Calculated properties

CrTa2Si6 in C222 by r2SCAN → 5d-projected local density of states at the Fermi level per eV per tantalum atom 0.27, 3d-projected local density of states at the Fermi level per eV per chromium atom 0.42, 3p-projected local density of states at the Fermi level per eV per silicon atom 0.044
Al2PdNi3Ti2 in P-4m2 by r2SCAN → 3d-projected local density of states at the Fermi level per eV per titanium atom 1.28, 3d-projected local density of states at the Fermi level per eV per nickel atom 0.81, 4d-projected local density of states at the Fermi level per eV per palladium atom 0.36, 3p-projected local density of states at the Fermi level per eV per aluminum atom 0.37
Ni2Ca5As in I4/mcm by r2SCAN → 3d-projected local density of states at the Fermi level per eV per calcium atom 0.23, 3d-projected local density of states at the Fermi level per eV per nickel atom 0.27, 4s-projected local density of states at the Fermi level per eV per arsenic atom 0.007, 4p-projected local density of states at the Fermi level per eV per arsenic atom 0.17
CuRh2CoLa8 in P2/m by r2SCAN → 5d-projected local density of states at the Fermi level per eV per lanthanum atom 1.00, 4f-projected local density of states at the Fermi level per eV per lanthanum atom 0.091, 3d-projected local density of states at the Fermi level per eV per cobalt atom 0.37, 4d-projected local density of states at the Fermi level per eV per rhodium atom 0.16, 3d-projected local density of states at the Fermi level per eV per copper atom 0.077
AgPt3La2As4 in P-4m2 by r2SCAN → 5d-projected local density of states at the Fermi level per eV per lanthanum atom 0.28, 4f-projected local density of states at the Fermi level per eV per lanthanum atom 0.089, 5d-projected local density of states at the Fermi level per eV per platinum atom 0.22, 4d-projected local density of states at the Fermi level per eV per silver atom 0.059, 4s-projected local density of states at the Fermi level per eV per arsenic atom 0.026, 4p-projected local density of states at the Fermi level per eV per arsenic atom 0.23
Sr4MgNb3O12 in Im-3m by r2SCAN → 4d-projected local density of states at the Fermi level per eV per strontium atom 0.053, 4d-projected local density of states at the Fermi level per eV per niobium atom 1.39, 2p-projected local density of states at the Fermi level per eV per oxygen atom 0.081
tricopper silicide (Cu3Si) in Imm2 by r2SCAN → 3d-projected local density of states at the Fermi level per eV per copper atom 0.083, 3p-projected local density of states at the Fermi level per eV per silicon atom 0.28
L10 IrNb by r2SCAN → 4d-projected local density of states at the Fermi level per eV per niobium atom 0.90, 5d-projected local density of states at the Fermi level per eV per iridium atom 0.41
Sc4Sb2AsSe in P2/m by r2SCAN → 3d-projected local density of states at the Fermi level per eV per scandium atom 0.46, 5s-projected local density of states at the Fermi level per eV per antimony atom 0.002, 5p-projected local density of states at the Fermi level per eV per antimony atom 0.081, 4s-projected local density of states at the Fermi level per eV per arsenic atom 0.002, 4p-projected local density of states at the Fermi level per eV per arsenic atom 0.052, 4p-projected local density of states at the Fermi level per eV per selenium atom 0.042
NiPd2Cu in Fm-3m by r2SCAN → 3d-projected local density of states at the Fermi level per eV per nickel atom 1.99, 4d-projected local density of states at the Fermi level per eV per palladium atom 0.51, 3d-projected local density of states at the Fermi level per eV per copper atom 0.20
Ba3In4 in Immm by r2SCAN → 5d-projected local density of states at the Fermi level per eV per barium atom 0.13, 5s-projected local density of states at the Fermi level per eV per indium atom 0.012, 5p-projected local density of states at the Fermi level per eV per indium atom 0.10
Sc4GeSe2S in P2/m by r2SCAN → 3d-projected local density of states at the Fermi level per eV per scandium atom 0.64, 4s-projected local density of states at the Fermi level per eV per germanium atom 0.003, 4p-projected local density of states at the Fermi level per eV per germanium atom 0.087, 4p-projected local density of states at the Fermi level per eV per selenium atom 0.064, 3p-projected local density of states at the Fermi level per eV per sulfur atom 0.039
NaCu4Sb2 in R-3m by r2SCAN → 3d-projected local density of states at the Fermi level per eV per copper atom 0.11, 5s-projected local density of states at the Fermi level per eV per antimony atom 0.017, 5p-projected local density of states at the Fermi level per eV per antimony atom 0.50
Ta2La2O5Se2 in I4/mmm by r2SCAN → 5d-projected local density of states at the Fermi level per eV per lanthanum atom 0.20, 4f-projected local density of states at the Fermi level per eV per lanthanum atom 0.16, 5d-projected local density of states at the Fermi level per eV per tantalum atom 0.99, 2p-projected local density of states at the Fermi level per eV per oxygen atom 0.051, 4p-projected local density of states at the Fermi level per eV per selenium atom 0.034
Al28Cr8Y3 in C2/m by r2SCAN → 4d-projected local density of states at the Fermi level per eV per yttrium atom 0.48, 3d-projected local density of states at the Fermi level per eV per chromium atom 0.66, 3p-projected local density of states at the Fermi level per eV per aluminum atom 0.17
Mn5Te8 in C2/m by r2SCAN+rVV10 → 3d-projected local density of states at the Fermi level per eV per manganese atom 0.17, 5s-projected local density of states at the Fermi level per eV per tellurium atom 0.009, 5p-projected local density of states at the Fermi level per eV per tellurium atom 0.46
MnAu2Ge in Pmma by r2SCAN → 5d-projected local density of states at the Fermi level per eV per gold atom 0.077, 3d-projected local density of states at the Fermi level per eV per manganese atom 0.32, 4s-projected local density of states at the Fermi level per eV per germanium atom 0.059, 4p-projected local density of states at the Fermi level per eV per germanium atom 0.41
Bi5InLa2 in Cmmm by r2SCAN+rVV10 → 5d-projected local density of states at the Fermi level per eV per lanthanum atom 0.40, 4f-projected local density of states at the Fermi level per eV per lanthanum atom 0.18, 5s-projected local density of states at the Fermi level per eV per indium atom 0.15, 5p-projected local density of states at the Fermi level per eV per indium atom 0.39, 6s-projected local density of states at the Fermi level per eV per bismuth atom 0.031, 6p-projected local density of states at the Fermi level per eV per bismuth atom 0.45
Al5PdTi4 in P4/mmm by r2SCAN → 3d-projected local density of states at the Fermi level per eV per titanium atom 1.17, 4d-projected local density of states at the Fermi level per eV per palladium atom 0.19, 3p-projected local density of states at the Fermi level per eV per aluminum atom 0.21
Y2GeSb in Cmcm by r2SCAN+rVV10 → 4d-projected local density of states at the Fermi level per eV per yttrium atom 0.43, 4s-projected local density of states at the Fermi level per eV per germanium atom 0.004, 4p-projected local density of states at the Fermi level per eV per germanium atom 0.30, 5s-projected local density of states at the Fermi level per eV per antimony atom 0.001, 5p-projected local density of states at the Fermi level per eV per antimony atom 0.11
Al2Cu5Ba in Immm by r2SCAN → 5d-projected local density of states at the Fermi level per eV per barium atom 0.78, 3d-projected local density of states at the Fermi level per eV per copper atom 0.10, 3p-projected local density of states at the Fermi level per eV per aluminum atom 0.77
ScAu in Pnma by r2SCAN → 3d-projected local density of states at the Fermi level per eV per scandium atom 1.11, 5d-projected local density of states at the Fermi level per eV per gold atom 0.056
PtRhFe2 in P4/mmm by r2SCAN → 3d-projected local density of states at the Fermi level per eV per iron atom 0.56, 4d-projected local density of states at the Fermi level per eV per rhodium atom 0.38, 5d-projected local density of states at the Fermi level per eV per platinum atom 0.22
InPtRuZr in I-4m2 by r2SCAN → 4d-projected local density of states at the Fermi level per eV per zirconium atom 0.29, 4d-projected local density of states at the Fermi level per eV per ruthenium atom 0.31, 5d-projected local density of states at the Fermi level per eV per platinum atom 0.12, 5s-projected local density of states at the Fermi level per eV per indium atom 0.019, 5p-projected local density of states at the Fermi level per eV per indium atom 0.18